DFT results

Within r2SCAN+rVV10, CdCu2GeTeSe3 (space group No. 8) is found to have an energy above the convex hull of 17 meV per atom, an E_coh of 3.37 eV/atom, a ρ of 5.84 g cm⁻³ and a formation energy E_f calculated with spin–orbit coupling (SOC) of -0.337 eV/atom. Nb2O5 (space group C2) was studied in DFT-r2SCAN, where its energy above the convex hull equals 354 meV per atom, its E_coh equals 6.40 eV/atom and its ρ equals 5.55 g cm⁻³. In experiments on Nb2O5 (phase not stated), the cohesive energy is 6.85 eV per atom (atomization enthalpy at 298 K, from measured heats, thermochemical cycle) and the density is 4.6 g/cm³ (given as specific gravity). Ag2Ba8Si (space group No. 8) was studied in DFT-r2SCAN, where its energy above the convex hull equals 77 meV per atom, its E_coh equals 2.57 eV/atom and its ρ equals 4.14 g cm⁻³. C17H11ClO2 (space group No. 4) was studied in r2SCAN+rVV10, where its energy above the convex hull equals 255 meV per atom, its E_coh equals 5.35 eV/atom and its ρ equals 1.47 g cm⁻³. YSiS3 (space group P21/c) was studied in DFT-r2SCAN, where its energy above the convex hull equals 32 meV per atom, its E_coh equals 5.05 eV/atom and its ρ equals 3.31 g cm⁻³. Within r2SCAN+U+rVV10, NiPNO5 (space group No. 31) is found to have an energy above the convex hull of 230 meV per atom and a ρ of 2.76 g cm⁻³. K3HgI3 (space group R-3) was studied in r2SCAN+rVV10, where its energy above the convex hull equals 114 meV per atom, its E_coh equals 2.46 eV/atom, its ρ equals 3.56 g cm⁻³ and its formation energy E_f calculated with spin–orbit coupling (SOC) equals -1.314 eV/atom. Within r2SCAN+rVV10, AgK2Sb (space group No. 63) is found to have an energy above the convex hull of 0.0 meV per atom, an E_coh of 2.43 eV/atom, a ρ of 3.83 g cm⁻³ and a formation energy E_f calculated with spin–orbit coupling (SOC) of -0.481 eV/atom. Within r2SCAN+rVV10, VK4S4 (space group No. 137) is found to have an energy above the convex hull of 0.0 meV per atom, an E_coh of 3.69 eV/atom and a ρ of 2.17 g cm⁻³. Within r2SCAN+U, CaV2P4O14 (space group No. 2) is found to have an energy above the convex hull of 0.0 meV per atom and a ρ of 3.21 g cm⁻³. Within DFT-r2SCAN, K2N3Br (space group No. 127) is found to have an energy above the convex hull of 13 meV per atom, an E_coh of 3.68 eV/atom and a ρ of 2.59 g cm⁻³. Within r2SCAN+U, Ni5Te2O12 (space group No. 5) is found to have an energy above the convex hull of 112 meV per atom, a ρ of 5.74 g cm⁻³ and a formation energy E_f calculated with spin–orbit coupling (SOC) of -1.071 eV/atom. MgRb2CsCl5 (space group No. 71) was studied in r2SCAN+rVV10, where its energy above the convex hull equals 9 meV per atom, its E_coh equals 3.51 eV/atom and its ρ equals 3.02 g cm⁻³. Within DFT-r2SCAN, InGaMoO6 (space group P42nm) is found to have an energy above the convex hull of 91 meV per atom, an E_coh of 5.05 eV/atom and a ρ of 6.16 g cm⁻³. Within r2SCAN+rVV10, PmTlGeS4 (space group No. 11) (remark: 4f levels left out) is found to have an energy above the convex hull of 0.0 meV per atom, a ρ of 5.20 g cm⁻³ and a formation energy E_f calculated with spin–orbit coupling (SOC) of -1.167 eV/atom. Within r2SCAN+rVV10, C15H14O5S (space group No. 2) is found to have an energy above the convex hull of 246 meV per atom, an E_coh of 4.98 eV/atom and a ρ of 1.52 g cm⁻³. Fe2CsP5O16 (space group No. 7) was studied in r2SCAN+U, where its energy above the convex hull equals 0.0 meV per atom and its ρ equals 3.20 g cm⁻³. Mn6MgSr8O20 (space group No. 1) was studied in r2SCAN+U, where its energy above the convex hull equals 87 meV per atom and its ρ equals 5.00 g cm⁻³. Within r2SCAN+rVV10, C14H13AuCl2N4O2 (space group No. 2) is found to have an energy above the convex hull of 269 meV per atom, an E_coh of 4.88 eV/atom, a ρ of 2.42 g cm⁻³ and a formation energy E_f calculated with spin–orbit coupling (SOC) of -0.175 eV/atom. Sr2GaSbO6 (space group P21/c) was studied in DFT-r2SCAN, where its energy above the convex hull equals 0.0 meV per atom, its E_coh equals 5.07 eV/atom, its ρ equals 6.30 g cm⁻³ and its formation energy E_f calculated with spin–orbit coupling (SOC) equals -2.466 eV/atom. Experimentally, Sr2GaSbO6 (tetragonal, I4/m) has a density of 6.22 g/cm³. ThRbTe2Br (space group No. 11) was studied in r2SCAN+rVV10, where its energy above the convex hull equals 47 meV per atom, its E_coh equals 4.34 eV/atom, its ρ equals 5.24 g cm⁻³ and its formation energy E_f calculated with spin–orbit coupling (SOC) equals -1.599 eV/atom. HgMn5Cl12 (space group C2/m) was studied in r2SCAN+U+rVV10, where its energy above the convex hull equals 9 meV per atom, its ρ equals 3.57 g cm⁻³ and its formation energy E_f calculated with spin–orbit coupling (SOC) equals -1.479 eV/atom. Within DFT-r2SCAN, V2GdLaO8 (space group No. 119) is found to have an energy above the convex hull of 10 meV per atom, an E_coh of 6.59 eV/atom and a ρ of 5.03 g cm⁻³. Within DFT-r2SCAN, AlNaSeS (space group No. 9) is found to have an energy above the convex hull of 1 meV per atom, an E_coh of 3.86 eV/atom and a ρ of 2.75 g cm⁻³. Within r2SCAN+rVV10, LaAgCs2Br6 (space group No. 225) is found to have an energy above the convex hull of 31 meV per atom, an E_coh of 3.62 eV/atom and a ρ of 4.44 g cm⁻³. C11H13Br2N3Ni (space group No. 2) was studied in r2SCAN+rVV10, where its energy above the convex hull equals 192 meV per atom, its E_coh equals 4.70 eV/atom and its ρ equals 2.16 g cm⁻³. Within r2SCAN+U, CrLi3NaSbO6 (space group No. 5) is found to have an energy above the convex hull of 9 meV per atom, a ρ of 4.44 g cm⁻³ and a formation energy E_f calculated with spin–orbit coupling (SOC) of -2.156 eV/atom. Within DFT-r2SCAN, RuCdAc2O6 (space group No. 14) is found to have an energy above the convex hull of 0.0 meV per atom, an E_coh of 5.63 eV/atom, a ρ of 8.90 g cm⁻³ and a formation energy E_f calculated with spin–orbit coupling (SOC) of -2.483 eV/atom. Within r2SCAN+U, Mg3MnO4 (space group Pmmm) is found to have an energy above the convex hull of 21 meV per atom and a ρ of 4.08 g cm⁻³. CuYGeTe3 (space group No. 62) was studied in r2SCAN+rVV10, where its energy above the convex hull equals 128 meV per atom, its E_coh equals 3.97 eV/atom, its ρ equals 6.12 g cm⁻³ and its formation energy E_f calculated with spin–orbit coupling (SOC) equals -0.623 eV/atom. BiAu2Cs4P (space group No. 38) was studied in r2SCAN+rVV10, where its energy above the convex hull equals 18 meV per atom, its E_coh equals 2.66 eV/atom, its ρ equals 6.33 g cm⁻³ and its formation energy E_f calculated with spin–orbit coupling (SOC) equals -0.547 eV/atom. CrTa2F12 (space group P-1) was studied in r2SCAN+U+rVV10, where its energy above the convex hull equals 0.0 meV per atom, its ρ equals 5.24 g cm⁻³ and its formation energy E_f calculated with spin–orbit coupling (SOC) equals -3.333 eV/atom.